Computed values

DFT-r2SCAN run on monoclinic GeMoO₄ (001) surface in C2/m, #12 finished: surface energy = 0.90 J/m2
r2SCAN+rVV10 run on monoclinic Sn₅GeCl₁₂ in C2/m, #12 finished: electrons per atom (filled shells, Sn 5s) = 2.0, band centre from the valence band top (filled shells, Sn 5s) = -4.51 eV, electrons per atom (filled shells, Sn 5p) = 1.3, electrons per atom (filled shells, Ge 4s) = 2.0, band centre from the valence band top (filled shells, Ge 4s) = -5.80 eV, electrons per atom (filled shells, Ge 4p) = 1.4
PET-OMAD-S+D3(BJ) (machine-learned potential) run on monoclinic GaI in C2/m, #12 finished: lowest optical phonon at the zone centre (negative if imaginary) = 21.74 cm⁻¹
DFT-r2SCAN run on YbPtP in P-6m2 finished: states at the Fermi level per eV per atom of its element (Yb 5d) = 0.25, states at the Fermi level per eV per atom of its element (Yb 4f) = 3.11, states at the Fermi level per eV per atom of its element (Pt 5d) = 0.24, states at the Fermi level per eV per atom of its element (P 3p) = 0.29
r2SCAN+rVV10 run on P4/nmm PbClF(001) on Cmc21 Ag5SbS4(010) finished: work of separation = 0.381 J/m², shortest distance across = 3.02 Å, interface dipole = 0.0930 eV
DFT-r2SCAN run on rhombohedral CaPd₆Al₁₂ in R3̄m, #166 finished: resistivity times mean free path along worst axis = 47.1 ×10⁻¹⁶ Ω m²
PET-OMat-S (machine-learned potential) run on rhombohedral Pd₄Ag (101̄1) surface in R3̄m, #166, d_slab = 9.5 Å finished: surface energy = 1.39 J/m2
DFT-r2SCAN run on tetragonal FePt₆Zn in P4/mmm, #123 finished: elastic constant (C11) = 320 GPa, elastic constant (C12) = 198 GPa, elastic constant (C13) = 204 GPa, elastic constant (C33) = 320 GPa, elastic constant (C44) = 105 GPa, elastic constant (C66) = 105 GPa
DFT-PBEsol run on orthorhombic MgHg₄STe₄ in Imm2, #44 finished: volume = 32.1 Å³/atom
r2SCAN+U run on orthorhombic SrCeScO₄ in Cmc2₁, #36 finished: other spins edge below the valence band top = 2.07 eV, other spins edge above the conduction band bottom = 0.46 eV
DFT-r2SCAN run on MgIrCu2 in P4/mmm, neutral Ir vacancy, 32-atom cell, from the pure elements finished: formation energy = 1.15 eV
DFT-r2SCAN run on orthorhombic GaCrSe₃ in Pnma, #62 finished: density = 4.94 g/cm³, energy above competing phases = -26 meV/atom, cohesive energy = 3.58 eV/atom
DFT-r2SCAN run on triclinic RbY(SeO₃)Cl₂ in P1̄, #2 finished: static dielectric constant = 7.1
DFT-r2SCAN run on monoclinic Bi₇Ru₃O₁₈ in Cm, #8 finished: distance to the next valence band of its spin = 0.15 eV
HSE06 + SOC run on monoclinic BaBiBS₄ in C2/m, #12, conduction-band electrons finished: Seebeck coefficient at 300 K (doping 1e+18 per cm³) = -639 μV/K, Seebeck coefficient at 300 K (doping 1e+19 per cm³) = -441 μV/K, Seebeck coefficient at 300 K (doping 1e+20 per cm³) = -242 μV/K, Seebeck coefficient at 300 K (doping 1e+21 per cm³) = -71 μV/K
r2SCAN+rVV10 with HSE06 band edges run on tetragonal ordered CdSe₀.₅S₀.₅ in P4̄m2, #115, vacant S site finished: zero phonon line (electron capture at charge +1) = 1.14 eV, mean phonon energy (electron capture at charge +1) = 10 meV, classical barrier to nonradiative capture (electron capture at charge +1) = 0.01 eV